DFT results

[revPBE] wurtzite GaAs in P63mc: unit cell volume (4 atoms) = 99.73 Å³
[LDA] α-PbO in P4/nmm: unit cell volume (Z = 2) = 75.98 Å³, volume per atom = 19.00 Å³
[r2SCAN+rVV10] PaCo2 in P-3m1: unit cell volume = 49.05 Å³, number of formula units Z = 1
[HSE06+D3(BJ)] ZrTiSnSe6 in P3m1: unit cell volume (Z = 1) = 206.1 Å³
[RPBE] niobium triselenide in P2₁/m (remark: it relaxed far from the starting structure): unit cell volume = 671.3 Å³, number of atoms in the cell = 24
[rVV10] cesium tetrachloromercurate in Pnma: unit cell volume = 971.0 Å³, number of atoms in the cell = 28
[r2SCAN+U] CoPd2ZrO6 in Pmc21: unit cell volume (Z = 2) = 230.6 Å³, volume per atom = 11.53 Å³
[GFN1-xTB (tight binding)] AlGa₃P₂As₂ in Pm: unit cell volume (8 atoms) = 181.6 Å³, volume per atom = 22.70 Å³
[PBE] cadmium zinc oxide CdZnO₂ in R3̄m: unit cell volume (hexagonal axes) = 142.0 Å³, number of atoms in the cell = 12
[MACE-MPA-0 (machine-learned potential)] zirconium hafnium nitride Zr₂HfN₃ in P3̄m1: unit cell volume = 72.30 Å³, number of formula units Z = 1, volume per atom = 12.05 Å³
[r2SCAN+rVV10] CeYSbI₂ in P3m1: unit cell volume = 181.8 Å³, number of atoms in the cell = 5
[r2SCAN+rVV10] Y₃Sb₂S in P3̄m1: unit cell volume = 159.2 Å³, number of atoms in the cell = 6
[PBEsol] magnesium sulfate in Cmcm: unit cell volume = 265.1 Å³, number of atoms in the cell = 24
[r²SCAN] LaCu₃Al₂ intermetallic in P6/mmm: unit cell volume = 100.9 Å³, number of formula units Z = 1, volume per atom = 16.81 Å³
[r²SCAN] Li6NbPS8 in F-43m: unit cell volume = 1749 Å³, number of formula units Z = 4
[r2SCAN+rVV10] CAsF₅N₂OS₂ in P2₁/c: unit cell volume = 662.4 Å³, number of atoms in the cell = 48